Zr₂TiTaP₂ (space group P4̄m2, tetragonal) was studied in DFT-r2SCAN, where its unit cell volume equals 100.7 Å³ and its number of atoms in the cell equals 6.

Ba₂CaAl₃Ge₃ (space group P6₃/mmc, hexagonal) was studied in DFT-r2SCAN, where its unit cell volume equals 477.7 Å³ and its number of atoms in the cell equals 18.

Sn₂Ge₃Si₃ (space group R3m, rhombohedral) was studied in DFT-PBE, where its volume of the unit cell (hexagonal axes) equals 620.1 Å³, its number of formula units Z equals 3 and its volume per atom equals 25.84 Å³.

chromium disilicide (CrSi₂) (space group P6₄22, hexagonal) was studied in SevenNet-0 (machine-learned potential), where its unit-cell volume equals 107.0 Å³ and its number of atoms in the cell equals 9.

Within DFT-r2SCAN, CaIrIn₂ (space group Cmcm, orthorhombic) is found to have a cell volume of 359.5 Å³ and a number of formula units Z of 4.

Within DFT-r2SCAN, Ba3Pd4Zn4 (space group I-43m) is found to have a unit cell volume (Z = 2) of 514.4 Å³.

W₅MoN₆ (space group P6̄m2, hexagonal) was studied in PET-OMat-S (machine-learned potential), where its unit cell volume (Z = 1) equals 124.0 Å³.

ScIn₂GaO₆ (space group R3, rhombohedral) was studied in DFT (LDA), where its unit cell volume (hexagonal axes, Z = 3) equals 341.2 Å³.

Within rVV10, Sn2OF2 (space group C2/m) is found to have a volume of the conventional unit cell (Z = 4) of 378.6 Å³.

Within r2SCAN+rVV10, Sr₃Th₂Sn₂As₆ (space group R3̄m, rhombohedral) is found to have a unit cell volume (hexagonal axes) of 1116 Å³ and a number of formula units Z of 3.

Within r2SCAN+rVV10, Ba3DyInS6 (space group R-3c) is found to have a unit cell volume (hexagonal axes) of 1744 Å³ and a number of atoms in the cell of 66.

Within TM, Ti₇TaC₄ (space group R3m, rhombohedral) is found to have a conventional cell volume (hexagonal axes) of 477.6 Å³ and a number of formula units Z of 3.

Within DFT-r2SCAN, ScV₂Ga₄ (space group I4/mmm, tetragonal) is found to have a unit cell volume (Z = 2) of 219.2 Å³ and a volume per atom of 15.66 Å³.

Within vdW-DF3-opt1, TaWTi₂C₄ (space group R3m, rhombohedral) is found to have a volume of the conventional unit cell (hexagonal axes, Z = 3) of 248.3 Å³ and a volume per atom of 10.35 Å³.

Within DFT-PBEsol, Sn₃Ge₃S₄Te₂ (space group Cm, monoclinic) is found to have a unit cell volume of 577.3 Å³ and a number of atoms in the cell of 24.

Within PET-MAD-S 1.6 (machine-learned potential), barium hexafluorotitanate (BaTiF₆) (space group P2/m, monoclinic) is found to have a conventional cell volume of 121.9 Å³ and a number of atoms in the cell of 8.